[hybrid DFT (HSE06)] La2FeAlO6 (I4/m), (001) biaxial strain, ε_∥ = +3%, ε_⊥ = 0 (remark: not the ground state): average in-plane stress (σ_xx + σ_yy)/2 (tensile > 0) = 10.64 GPa